We ran r2SCAN+SOC on AuSi in P63/mmc, hexagonal and found that its volume of the conventional unit cell (4 atoms) is 70.99 Å³.